Computed values

- CCoY [P4/mmm, No. 123]: r2SCAN DOS at the Fermi level 0.34 per eV per atom
- Fe5Pt3 [Cmmm]: PBEsol spin-resolved plasma frequency (majority channel) 4.8 eV, density of states at the Fermi energy in the majority spin channel 0.21 per eV per atom, EPC constant λ (majority spin) 0.14, transport e-ph coupling strength of majority-spin electrons 0.12, ħω_p (minority spin) 3.0 eV, minority-spin density of states at the Fermi level 0.68 per eV per atom
- Ba₂O₅Re [Pnma, No. 62]: r²SCAN shifted to the HSE06 gap calculated blueshift of the absorption onset from the bandgap 0.13 eV, photon energy at which the direct absorption coefficient reaches 10 μm⁻¹ 2.43 eV, direct absorption coefficient at 589 nm 4.4 per μm, theoretical maximum power conversion efficiency of a 0.5 μm thick solar cell from direct absorption 26.1 %
- chalcopyrite BCuSe₂ [I4̄2d, No. 122], temperature: 900, bands: hse06, carriers: electrons, doping: 19: AMSET without the carriers' screening of phonons (r²SCAN's bands fitted to HSE06's, with spin-orbit coupling) AMSET-calculated electron mobility μe at 900 K 96 cm²/(V s), electron mobility μe at 900 K along the second-highest-mobility axis (AMSET) 104 cm²/(V s), POP share of the total electron scattering rate at 900 K (pure crystal) 89 %, Fröhlich scattering rate for electrons in the pristine material at 900 K 36.6 per ps, AMSET-calculated mobility at 900 K for an electron concentration of 10¹⁹ cm⁻³ 67 cm²/(V s), electrical conductivity at an electron concentration of 10¹⁹ cm⁻³ and 900 K (AMSET) 107 S/cm
- Pd₂Pt₈Zn [C2/m, No. 12]: r2SCAN mean Bader charge on palladium atoms 0.13 e, mean Bader charge on platinum atoms -0.13 e, mean Bader charge on zinc atoms 0.81 e
- As₃P₂SbY₆ [C2/m, No. 12]: r2SCAN per-atom electron population of the occupied Y(4d) states 1.9, per-atom electron population of the occupied Sb(5s) states 1.5, centre of gravity of the occupied Sb 5s states with respect to the Fermi energy -9.03 eV, per-atom electron population of the occupied Sb(5p) states 3.9, centre of gravity of the occupied Sb 5p states with respect to the Fermi energy -2.07 eV, per-atom electron population of the occupied As(4s) states 1.5
- film of tetragonal CuGaTe₂ (110) on tetragonal ZnSnAs₂ (110): HSE06 (remark: not checked against measurements) valence band offset (CuGaTe₂ relative to ZnSnAs₂) 0.17 eV, conduction band offset (CuGaTe₂ relative to ZnSnAs₂) 0.71 eV
- Al₃BaGe₃ [Pm3̄n, No. 223]: r2SCAN average volume per atom 25.1 Å^3/atom
- orthorhombic chromous iodide: HSE06+D3 bulk modulus B 12 GPa
- Ir₃Rh₃V₂ [Amm2, No. 38]: r2SCAN (remark: metallic, and in good metals electrons carry most of the heat) bulk modulus divided by modulus of rigidity 1.85, longitudinal speed of sound 5.99 km s⁻¹, S-wave velocity VS 3.36 km s⁻¹, Debye velocity 3.73 km s⁻¹, Debye temperature TD 466 K, κph,min 1.2 W/(m·K)
- Ba₂O₆SrW [C2/m, No. 12], under biaxial strain of +2.25% in the (010) plane: PBEsol average volume per atom 16.0 Å^3/atom
- amorphous Si56Mg38Al6 oxide: r²SCAN+rVV10 (remark: a learned potential made the glass) average Born effective charge of Al 2.72 e, average Born effective charge of Mg 2.06 e, average Born effective charge of O -1.69 e, average Born effective charge of Si 3.11 e
- KNa₂Np₃Se₆ [C2/m, No. 12]: r²SCAN+rVV10 shortest Np–Se distance 2.92 angstrom, shortest Na–Se distance 3.09 angstrom, shortest K–Se distance 3.16 angstrom
- F₅O₇V₄ [P1, No. 1]: r²SCAN+U electron effective mass along a direction 10° from [001] 1.1 m_0, effective mass mn* for electrons 11° away from [11̄0] 2.2 m_0, effective mass mn* for electrons 3° away from [110] 12 m_0
- NaTaO3/KNbO3 on NaTaO3(001): a dielectric-dependent hybrid with spin–orbit coupling valence band offset (NaTaO₃ relative to KNbO₃) -0.300 eV, calculated Eg(NaTaO₃) 4.481 eV, calculated Eg(KNbO₃) 2.997 eV
- AgOScY₂ [P4/mmm, No. 123]: r2SCAN 11 component of the elastic stiffness tensor in Voigt notation 158 GPa, 12 component of the elastic stiffness tensor in Voigt notation 35.7 GPa, 13 component of the elastic stiffness tensor in Voigt notation 67.3 GPa, 33 component of the elastic stiffness tensor in Voigt notation 171 GPa, 44 component of the elastic stiffness tensor in Voigt notation 52.4 GPa, 66 component of the elastic stiffness tensor in Voigt notation 53.2 GPa
- ReO3-type scandium(III) fluoride: vdW-DF3-opt2 calculated Eg (direct) 6.76 eV
- Mg₃Te₄Zn [P4̄3m, No. 215], (100) facet, top layer half a layer of Mg, then 2 Te, from the bulk band edges: r²SCAN+rVV10 CBM depth below vacuum 4.57 eV
- As₂MgSe₄ [C2/m, No. 12]: r2SCAN formation energy -0.41 eV per atom
- AlAs₅In₅Sb [P3m1, No. 156]: TPSS calculated E_gap (HOMO-LUMO) 0.000 eV
- Ta2PtSe4S2 [C2/m]: r²SCAN+rVV10 average volume per atom 21.5 Å^3/atom
- LaAgZn2 [Cmcm]: r2SCAN plasma frequency 3.84 eV, vF,rms 4.45 ×10⁵ m/s, resistivity–mean free path product (ρλ) 15.9 ×10⁻¹⁶ Ω m², lowest plasma frequency ωp 3.38 eV, ħω_p (max) 4.08 eV, best-axis ρλ 14.4 ×10⁻¹⁶ Ω m²
- P4/nmm PrOI(001) on P31c Ge3N4(10-10): r²SCAN+rVV10 with HSE06 band edges (remark: 4f levels left out) valence band offset (PrOI relative to Ge₃N₄) -1.11 eV, conduction band offset (PrOI relative to Ge₃N₄) -0.610 eV
- LaCO [C2/m], interstitial H: r²SCAN with HSE06 band edges unpaired electron count at charge +1 0.00, unpaired electron count at charge 0 1, unpaired electron count at charge -1 0.00
- Cs₂Cu₂IrO₆ [R3̄m, No. 166]: r²SCAN+U unscreened Drude plasma energy 2.02 eV, lowest of the three principal unscreened plasma energies 0.51 eV, energy of the lowest plasmon mode 2.81 eV, width of the transparency window above the plasmon 0.00 eV, solar absorptance at zero transmittance 57 %, luminous transmittance of a 10 nm thick film 67 %
- BaF₇Mg₂ [Cmmm, No. 65]: HSE06 calculated Eg (direct) 1.85 eV
- CaMo₂O₄ [Cmcm, No. 63]: r²SCAN+U 11 component of the elastic stiffness tensor in Voigt notation 265 GPa, 12 component of the elastic stiffness tensor in Voigt notation 142 GPa, 13 component of the elastic stiffness tensor in Voigt notation 99.1 GPa, 22 component of the elastic stiffness tensor in Voigt notation 248 GPa, 23 component of the elastic stiffness tensor in Voigt notation 140 GPa, 33 component of the elastic stiffness tensor in Voigt notation 261 GPa
- N₇P₃Sc₂ [P4̄2₁m, No. 113], positive charge carriers (holes): HSE06 with spin–orbit coupling absolute Seebeck coefficient S(T = 600 K) at doping level N = 1e+18 cm⁻³ 744 μV/K, absolute Seebeck coefficient S(T = 600 K) at doping level N = 1e+19 cm⁻³ 546 μV/K, absolute Seebeck coefficient S(T = 600 K) at doping level N = 1e+20 cm⁻³ 349 μV/K, absolute Seebeck coefficient S(T = 600 K) at doping level N = 1e+21 cm⁻³ 167 μV/K
- Cu₃GaIn₂Se₆ [C2, No. 5]: HSEsol average volume per atom 23.1 Å^3/atom
- film of cubic Si (100) on tetragonal HfO₂ (001): r²SCAN+rVV10 with HSE06 band edges valence band offset (Si relative to HfO₂) 4.28 eV, conduction band offset (Si relative to HfO₂) -0.908 eV; vs experimental value: the interface of Si with HfO2: valence band offset = 3.1 eV (in size, film, XPS), conduction band offset = 1.5 eV (HfO2's edge is the higher, approximate)
- Zn2In3Ga4 [P-1]: r2SCAN 45 component of the elastic stiffness tensor in Voigt notation -0.1 GPa, 46 component of the elastic stiffness tensor in Voigt notation 0.1 GPa, 56 component of the elastic stiffness tensor in Voigt notation 7.7 GPa
- Nb2NiTe5 [Cmcm]: r²SCAN+rVV10 solar absorptance at zero transmittance 56 %, luminous transmittance of a 10 nm thick film 34 %, spectral width of the hyperbolic regime 0.00 eV, average imaginary part of the interband relative permittivity (800–2500 nm) 16